{"compound": "MoCl6", "space_group": "No. 162", "method": "HSE06+D3", "conventional cell volume [Å³]": 190.5, "number of formula units Z": 1}
{"compound": "FeMgRbCsH6", "space_group": "No. 156", "method": "DFT-PBEsol", "unit cell volume (10 atoms) [Å³]": 153.6, "volume per atom [Å³]": 15.36}
{"compound": "ZnK4Sb2", "space_group": "No. 166", "method": "DFT-PBEsol", "cell volume (hexagonal axes) [Å³]": 875.1, "number of atoms in the cell": 21}
{"compound": "2H-AuAlO2", "space_group": "P63/mmc", "method": "MACE-MPA-0 (machine-learned potential)", "volume of the unit cell [Å³]": 92.28, "number of formula units Z": 2}
{"compound": "SnPb5Se6", "space_group": "No. 123", "method": "PET-MAD-S 1.6 (machine-learned potential)", "unit-cell volume (Z = 1) [Å³]": 350.9}
{"compound": "GaY4PS2", "space_group": "No. 10", "method": "DFT (LDA)", "conventional cell volume (8 atoms) [Å³]": 169.1}
{"compound": "Cr2BiSbO8", "space_group": "No. 65", "method": "r²SCAN+U", "unit-cell volume [Å³]": 270.5, "number of atoms in the cell": 24}
{"compound": "Si", "method": "r²SCAN+rVV10", "conventional cell volume (8 atoms) [Å³]": 160.6, "volume per atom [Å³]": 20.07}
{"compound": "Pt4Sr2LiGe3", "space_group": "No. 115", "method": "DFT (r2SCAN)", "unit-cell volume (Z = 1) [Å³]": 193.7}
{"compound": "HgCs2ClBr3", "space_group": "No. 71", "method": "DFT (r2SCAN)", "unit-cell volume [Å³]": 544.2, "number of formula units Z": 2}
{"compound": "AlGaScN3", "space_group": "No. 107", "method": "PET-MAD-S 1.6+D3(BJ) (machine-learned potential)", "volume of the unit cell [Å³]": 115.4, "number of atoms in the cell": 12}
{"compound": "Ag4SrAs2", "space_group": "No. 166", "method": "SevenNet-l3i5 (machine-learned potential)", "cell volume (hexagonal axes, 21 atoms) [Å³]": 452.7}
{"compound": "Mg3STe2", "space_group": "No. 44", "method": "DFT (r2SCAN)", "unit cell volume [Å³]": 355.3, "number of atoms in the cell": 12}
{"compound": "Bi3Ni2Hf2", "space_group": "No. 160", "method": "DFT (LDA)", "volume of the unit cell (hexagonal axes) [Å³]": 471.2, "number of atoms in the cell": 21, "volume per atom [Å³]": 22.44}
{"compound": "TcTiCa2O6", "space_group": "No. 14", "method": "DFT (r2SCAN)", "volume of the conventional unit cell (Z = 2) [Å³]": 227.8}
{"compound": "CsAlTe2", "space_group": "I4/mcm", "method": "DFT-PBEsol", "volume of the conventional unit cell (Z = 4) [Å³]": 571.2}
{"compound": "Mo2NbC2", "space_group": "No. 166", "method": "DFT (r2SCAN)", "unit-cell volume (hexagonal axes, 15 atoms) [Å³]": 180.0}
{"compound": "Sr3YbNiO6", "space_group": "C2/c", "method": "r²SCAN+U", "unit cell volume (44 atoms) [Å³]": 605.0}
{"compound": "InHg2Mg2", "space_group": "No. 107", "method": "DFT (r2SCAN)", "unit cell volume [Å³]": 219.1, "number of formula units Z": 2, "volume per atom [Å³]": 21.91}
{"compound": "AlGa3Ca", "space_group": "No. 107", "method": "PET-OMat-S (machine-learned potential)", "cell volume [Å³]": 209.7, "number of atoms in the cell": 10, "volume per atom [Å³]": 20.97}
{"compound": "Al2AgCo2", "space_group": "No. 8", "method": "EAM (force field)", "remark": "doubtful: it relaxed to a cell whose proportions differ from the given one's by over 8%", "volume of the unit cell [Å³]": 144.9, "number of formula units Z": 2}
{"compound": "MnWO4", "space_group": "P2/c", "method": "r²SCAN+U, at 300 K with vibrations", "unit cell volume (12 atoms) [Å³]": 140.5}
{"compound": "cristobalite SiO2", "space_group": "No. 92", "method": "non-SCC DFTB (tight binding)", "cell volume (12 atoms) [Å³]": 162.2}
{"compound": "SrMo6Se8", "space_group": "R-3", "method": "DFT (r2SCAN)", "cell volume (hexagonal axes, 45 atoms) [Å³]": 980.1}